Calculated properties

r2SCAN gives TbAuAl (Pnma) a L* value of 77, an a* of 3, a colour coordinate b* of 8 and a metric chroma C*ab of 8.
r2SCAN predicts that MgRhCuIn (Pmmm) has a L* value of 74, an a* of 4, a colour coordinate b* of 3 and a metric chroma C*ab of 5.
r2SCAN+rVV10 gives Sr₂InBi₂ (Cmc2₁) a L* value of 74, an a* of -1, a colour coordinate b* of -3 and a metric chroma C*ab of 3.
r2SCAN gives MgZnAl3 (P21/m) a L* value of 94, an a* of 0.00, a colour coordinate b* of -1 and a metric chroma C*ab of 1.